Q: What does r2SCAN+U give for MnV$_4$O$_{12}$ (#1)?
A: The net magnetic moment per formula unit is 0.00 μB.